First-principles data

Zn2P2Se5S (P1) was studied in r²SCAN+D3(BJ), where its unit cell volume (10 atoms) equals 221.7 Å³.
SnSi7C8 (P3m1) was studied in PBE+D3, where its unit cell volume (16 atoms) equals 176.9 Å³.
Within MACE-MPA-0 (machine-learned potential), TaSbS5 (I4mm) is found to have a volume of the conventional unit cell of 496.6 Å³, a number of atoms in the cell of 14 and a volume per atom of 35.47 Å³.
Within PET-OMat-S+D3(BJ) (machine-learned potential), C14H6Br2O2 (P-1) is found to have a conventional cell volume of 557.6 Å³ and a number of formula units Z of 2.
Within DFT (PBEsol), half-Heusler niobium iron antimonide is found to have a unit-cell volume (12 atoms) of 204.0 Å³.
Within HSE06 hybrid DFT, LaPt2Au (P4/mmm) is found to have a unit-cell volume of 77.67 Å³ and a number of formula units Z of 1.
Cr3CuN (Pm-3m) was studied in DFT (PBE) (remark: doubtful: a missing or small moment may come from starting with too little spin, or none), where its unit cell volume equals 54.24 Å³, its number of atoms in the cell equals 5 and its volume per atom equals 10.85 Å³.
Within vdW-DF2, alpha-MoO3 (Pnma) is found to have a volume of the unit cell (16 atoms) of 221.1 Å³.
rock-salt yttrium mononitride (Fm-3m) was studied in HSE06 hybrid DFT, where its volume of the unit cell (8 atoms) equals 116.4 Å³ and its volume per atom equals 14.55 Å³.
AlB3Sb2As2 (Cmm2) was studied in DFT (PBEsol), where its unit cell volume (Z = 2) equals 290.9 Å³.
Within r²SCAN+U, La2NiTiO6 (R-3) is found to have a cell volume V (hexagonal axes, 30 atoms) of 363.3 Å³.
BaSrAu2AsP (C2221) was studied in HSE06 hybrid DFT, where its unit-cell volume (24 atoms) equals 612.5 Å³ and its volume per atom equals 25.52 Å³.
Within PET-MAD-S 1.6 (machine-learned potential), WInCl6 (F-43m) is found to have a volume of the conventional unit cell of 920.9 Å³ and a number of atoms in the cell of 32.
Ga24SnSi5O48 (P2/m) was studied in r²SCANh, where its unit-cell volume (Z = 1) equals 822.1 Å³.
Within revTPSS, GaAl4 (P-3m1) is found to have a volume of the conventional unit cell (10 atoms) of 163.3 Å³ and a volume per atom of 16.33 Å³.
nickel monosilicide (Fm-3m) was studied in DFT-LDA, where its unit cell volume (Z = 4) equals 100.9 Å³.
Within r2SCAN meta-GGA, Cs2BiReO6 (P3m1) is found to have a volume of the unit cell (10 atoms) of 254.9 Å³ and a volume per atom of 25.49 Å³.
Within AM05, Ba2SnOS3 (Immm) is found to have a conventional cell volume of 339.4 Å³, a number of formula units Z of 2 and a volume per atom of 24.25 Å³.
Ag2Ni2AsP (P4mm) was studied in r2SCAN meta-GGA, where its volume of the conventional unit cell equals 90.05 Å³ and its number of formula units Z equals 1.
ZrSiTe (P4/nmm) was studied in r2SCAN meta-GGA, where its unit cell volume equals 139.7 Å³, its number of formula units Z equals 2 and its volume per atom equals 23.28 Å³.
CuSnTeSe (R3m) was studied in PET-OMat-S (machine-learned potential), where its unit-cell volume (hexagonal axes, Z = 3) equals 282.7 Å³.
K2MgHgAs2 (Ibam) was studied in HSEsol, where its unit cell volume equals 634.6 Å³ and its number of atoms in the cell equals 24.
Within SevenNet-l3i5 (machine-learned potential), Mn2NiAl2B2 (Cmmm) is found to have a unit cell volume (Z = 2) of 138.9 Å³ and a volume per atom of 9.920 Å³.
GeO2 (P6422) was studied in PET-OMAD-S (machine-learned potential), where its conventional cell volume (Z = 3) equals 147.8 Å³.
Ti3Ge (Pm-3n) was studied in r2SCAN meta-GGA, where its unit cell volume equals 127.8 Å³ and its number of formula units Z equals 2.
Within rSCAN, GaAlN2 (Pmc2_1) is found to have a cell volume V of 86.95 Å³ and a number of atoms in the cell of 8.
Within PET-MAD-S 1.6+D3(BJ) (machine-learned potential), boron monoselenide (P-3m1) (remark: doubtful: it relaxed to a cell whose proportions differ from the given one's by over 8%) is found to have a unit cell volume of 62.76 Å³ and a number of atoms in the cell of 4.
Within DFT (PBE), Mn2Ni (I4/mmm) (remark: not the ground state) is found to have a conventional cell volume (Z = 2) of 65.58 Å³.
alpha-cadmium diphosphide was studied in r²SCAN+rVV10, where its cell volume (Z = 4) equals 277.1 Å³.
Within rVV10, CuAgWS4 (I222) is found to have a unit cell volume of 323.9 Å³ and a number of atoms in the cell of 14.
Within DFT (PBEsol), LiCu2Rh3S6 (R-3) is found to have a unit cell volume (hexagonal axes) of 529.6 Å³ and a number of formula units Z of 3.
Within r²SCAN+D3(BJ), Bi3S3O2 (I4/mmm) is found to have a cell volume V (32 atoms) of 656.5 Å³.